DFT results

GeLa₂Ru₂Si in P4mm | r2SCAN | convex hull distance ΔE_hull: 14 meV atom⁻¹ | cohesive energy: 5.63 eV per atom | DOS at E_F: 0.78 per eV per atom | Sommerfeld constant without mass enhancement: 11.04 mJ/(mol K²) | density ρ: 7.34 g/cc
NiCuIn4 in P4/mmm, on the lattice of NiAgIn4 | PBEsol+DMFT | electronic specific-heat coefficient γ: 5.694 mJ/(mol K²)
tetragonal OSZr | r²SCAN, harmonic, at constant volume | harmonic vibrational heat capacity at 298 K calculated with r2SCAN: 60.9 J/(mol K)
F₈LiPu₂ in C2/m | r2SCAN | convex hull distance ΔE_hull: 12 meV atom⁻¹ | cohesive energy: 5.23 eV per atom | DOS at E_F: 0.75 per eV per atom | Sommerfeld constant without mass enhancement: 19.5 mJ/(mol K²) | density ρ: 7.38 g/cc | E_form (SOC): -3.856 eV per atom
Mn₂P₂Sc in I4/mmm | PBEsol+DMFT | electronic specific-heat coefficient γ: 20.840 mJ/(mol K²)
TaCrB4 in P6/mmm, (11-20) surface, 9.2 Å film | PBEsol+DMFT | electronic specific-heat coefficient γ: 12.840 mJ/(mol K²)
AgPtSr₅ in P2₁/m | r2SCAN | convex hull distance ΔE_hull: 59 meV atom⁻¹ | cohesive energy: 2.86 eV per atom | DOS at E_F: 0.71 per eV per atom | Sommerfeld constant without mass enhancement: 11.76 mJ/(mol K²) | density ρ: 4.39 g/cc | E_form (SOC): -0.340 eV per atom
C₄Mo₃W in P-6m2 | PBEsol+DMFT | electronic specific-heat coefficient γ: 3.912 mJ/(mol K²)
Mg₉Sr₃Zn₂ in Immm | r2SCAN | convex hull distance ΔE_hull: 83 meV atom⁻¹ | cohesive energy: 1.73 eV per atom | DOS at E_F: 0.55 per eV per atom | Sommerfeld constant without mass enhancement: 18.2 mJ/(mol K²) | density ρ: 2.63 g/cc
GeLaNi in P-6m2 | r2SCAN | convex hull distance ΔE_hull: 21 meV atom⁻¹ | cohesive energy: 4.90 eV per atom | DOS at E_F: 0.87 per eV per atom | Sommerfeld constant without mass enhancement: 6.12 mJ/(mol K²) | density ρ: 7.03 g/cc
Am2Br5 in P21/m | r²SCAN+rVV10 | convex hull distance ΔE_hull: 0.0 meV atom⁻¹ | cohesive energy: 3.80 eV per atom | DOS at E_F: 1.10 per eV per atom | Sommerfeld constant without mass enhancement: 18.20 mJ/(mol K²) | density ρ: 6.68 g/cc | E_form (SOC): -1.987 eV per atom
Ni₄O₅Zn in Immm | r²SCAN+U | heat capacity C_v at 50 K: 18 J/(mol K) | heat capacity C_v at 100 K: 77 J/(mol K) | heat capacity C_v at 200 K: 165 J/(mol K) | heat capacity C_v at 298 K: 203 J/(mol K) | heat capacity C_v at 600 K: 236 J/(mol K) | heat capacity C_v at 1000 K: 245 J/(mol K)
Al₂N₂NbV₃ in P3m1, biaxial ε_∥ = -3%, (11-20) plane | PBEsol+DMFT | electronic specific-heat coefficient γ: 12.960 mJ/(mol K²)
CrNi₆Ta in Pmm2 | PBEsol+DMFT | electronic specific-heat coefficient γ: 41.312 mJ/(mol K²)
NbNi₂Pd in Pmmn | r2SCAN | convex hull distance ΔE_hull: 58 meV atom⁻¹ | cohesive energy: 5.24 eV per atom | DOS at E_F: 0.64 per eV per atom | Sommerfeld constant without mass enhancement: 6.04 mJ/(mol K²) | density ρ: 9.98 g/cc
CoPd in Cmcm | r²SCAN+DMFT at 600 K with a fixed double counting | magnetic-ion character at the poorer band edge in DMFT, set to 0 if gapless or if a wide band determines the gap: 0.00 % | electronic heat capacity coefficient by DMFT: 69.8 mJ/(mol K²)
AlMgZn₂ in P4/mmm | r2SCAN | convex hull distance ΔE_hull: 112 meV atom⁻¹ | cohesive energy: 2.07 eV per atom | DOS at E_F: 0.29 per eV per atom | Sommerfeld constant without mass enhancement: 2.72 mJ/(mol K²) | density ρ: 4.65 g/cc
Hf₂Na₂S₆Zr in C2/m | r2SCAN | convex hull distance ΔE_hull: 8 meV atom⁻¹ | cohesive energy: 5.25 eV per atom | DOS at E_F: 0.34 per eV per atom | Sommerfeld constant without mass enhancement: 8.8 mJ/(mol K²) | density ρ: 4.87 g/cc | E_form (SOC): -1.764 eV per atom
TaMoC2 in P-6m2 | PBEsol+DMFT | electronic specific-heat coefficient γ: 5.232 mJ/(mol K²)
Mg4AgAu15 in P4/mmm | r2SCAN | convex hull distance ΔE_hull: 14 meV atom⁻¹ | cohesive energy: 3.38 eV per atom | DOS at E_F: 0.27 per eV per atom | Sommerfeld constant without mass enhancement: 12.8 mJ/(mol K²) | density ρ: 15.15 g/cc | E_form (SOC): -0.332 eV per atom
Ba8Sr6Pt in R-3 | r2SCAN | convex hull distance ΔE_hull: 10 meV atom⁻¹ | cohesive energy: 2.35 eV per atom | DOS at E_F: 0.85 per eV per atom | Sommerfeld constant without mass enhancement: 30.1 mJ/(mol K²) | density ρ: 3.38 g/cc | E_form (SOC): -0.156 eV per atom
Ti2O in Pnnm, on the lattice of Zr2O | PBEsol+DMFT | electronic specific-heat coefficient γ: 5.343 mJ/(mol K²)
Cu₇₅Y₂₅ amorphous alloy | r2SCAN (remark: a learned potential made the glass) | electronic density of states at the Fermi energy: 0.49 per eV per atom | unrenormalised electronic heat capacity coefficient: 1.3 ×10⁻⁴ k_B/K per atom
C₂InPZr₄ in P-6m2 | r2SCAN | convex hull distance ΔE_hull: 51 meV atom⁻¹ | cohesive energy: 6.50 eV per atom | DOS at E_F: 0.38 per eV per atom | Sommerfeld constant without mass enhancement: 7.20 mJ/(mol K²) | density ρ: 6.47 g/cc